Computed values

Crystal  Space group  Case  Theory  Remark  Average electron mobility in the strained plane at 300 K [cm2/V·s]  Mobility of holes along the normal to the strained plane at T = 300 K [cm2/V·s]
B$_2$NP  I-42d, tetragonal  -1.2% biaxial strain in the (001) plane  PBEsol on HSE06 bands with spin–orbit coupling  doubtful  718.9  266.9